amorphous Hf0.5Zr0.5O1.71N0.19 gate dielectric on Si by dielectric-dependent PBE0 (remark: a learned potential made the glass; this method failed its lab check) -> computed insulator band gap 4.880 eV
amorphous Sn0.5Ti0.5O1.45N0.36 gate dielectric on GaN by dielectric-dependent PBE0 (remark: a learned potential made the glass) -> computed insulator band gap 3.262 eV
amorphous Nb0.5Sc0.5O1.22N0.52 gate dielectric on GaN by dielectric-dependent PBE0 (remark: a learned potential made the glass) -> computed insulator band gap 3.661 eV
amorphous La0.7Al0.3O1.5 gate dielectric on InSb by dielectric-dependent PBE0 (remark: a learned potential made the glass; this method failed its lab check) -> computed insulator band gap 5.506 eV
amorphous Y0.6Dy0.4O1.29N0.14 on GaN by dielectric-dependent PBE0 (remark: a learned potential made the glass; 4f levels left out) -> computed insulator band gap 4.084 eV
amorphous In0.7Ca0.3O1.35 gate dielectric on 4H-SiC by dielectric-dependent PBE0 (remark: a learned potential made the glass) -> computed insulator band gap 3.157 eV
amorphous La0.6Tm0.4O1.5 gate dielectric on 4H-SiC by dielectric-dependent PBE0 (remark: a learned potential made the glass; 4f levels left out) -> computed insulator band gap 5.380 eV
amorphous Al0.5Ta0.5O1.45N0.36 on InP by dielectric-dependent PBE0 (remark: a learned potential made the glass; this method failed its lab check) -> computed insulator band gap 4.769 eV
amorphous Zr0.9Ba0.1O1.9 gate dielectric on 4H-SiC by dielectric-dependent PBE0 (remark: a learned potential made the glass) -> computed insulator band gap 5.571 eV
amorphous Dy0.7Ga0.3O0.91N0.39 on GaN by dielectric-dependent PBE0 (remark: a learned potential made the glass; 4f levels left out) -> computed insulator band gap 3.864 eV
amorphous Zr0.8Ti0.2O2 gate dielectric on GaN by dielectric-dependent PBE0 (remark: a learned potential made the glass) -> computed insulator band gap 5.281 eV
amorphous Be0.6La0.4O1.03N0.11 gate dielectric on GaN by dielectric-dependent PBE0 (remark: a learned potential made the glass) -> computed insulator band gap 5.146 eV
amorphous P2Si2O9 on Ge by dielectric-dependent PBE0 (remark: a learned potential made the glass; this method failed its lab check) -> computed insulator band gap 9.203 eV
amorphous Zn0.8B0.2O1.1 gate dielectric on Si by dielectric-dependent PBE0 (remark: a learned potential made the glass; this method failed its lab check) -> computed insulator band gap 4.204 eV
amorphous Zr0.6Si0.4O1.22N0.52 gate dielectric on 4H-SiC by dielectric-dependent PBE0 (remark: a learned potential made the glass) -> computed insulator band gap 4.945 eV
amorphous Tm2O3 gate dielectric on Ge by dielectric-dependent PBE0 (remark: a learned potential made the glass; this method failed its lab check; 4f levels left out) -> computed insulator band gap 5.657 eV